DFT results

compound & symmetry & system & theory & change of the cell's net moment with one Cl atom added [μB] \\
\hline
hexagonal GaHf$_{2}$C & P6$_{3}$/mmc, #194 & interstitial Cl atom & r2SCAN & 0.00 \\